Calculated properties

- Mn13Ir7 in P4/m: r2SCAN with spin-orbit coupling, self-consistent self-consistent r2SCAN magnetocrystalline anisotropy constant K 5.31 MJ/m³, MAE per magnetic atom (r2SCAN, self-consistent) 0.707 meV
- Ca2ZnAs2 in Ibam: r2SCAN splitting of the top two valence bands 0.00 eV